Simulation summary

Compound; Space group; Case; Functional; Electronic heat capacity coefficient γ [mJ/(mol K²)]
TaZr3Co4; Pmmm; -; PBEsol+DMFT; 32.680
Pt6Ni5Zn; Immm; (001)-oriented surface, 5.7 Å film; PBEsol+DMFT; 104.81